Simulation summary

Compound, Space group, Functional, Cell volume V (18 atoms) [Å³]
MoCoNiSi6, I4mm, PET-OMAD-S (machine-learned potential), 244.6